DFT results

Within the RPA on a reaction (on r2SCAN's orbitals), magnesium nickel hydride (Mg₂NiH₄) (Imm2, No. 44) is found to have a ΔE_RPA for H₂ evolution of 0.46 eV per molecule. Within DFT-r2SCAN, lithium magnesium silicide (Li₂MgSi) (P4̄3m, No. 215) is found to have a maximum thickness-shear electromechanical coupling coefficient k² of 0.2 %, a highest transverse thin-film piezoelectric coefficient e_31,f of 0.16 C/m² and an energy harvesting figure of merit in the optimum orientation of 0.11 GPa. intermetallic Ca₅Au₄Ga (P4/mmm, No. 123) was studied in DFT-r2SCAN, where its calculated band gap equals 0.0 eV. Li2TeO4 (P4122) was studied in DFT-r2SCAN (remark: signs depend on the cell's orientation), where its electronic EO coefficient r41^el equals 0.00 pm/V.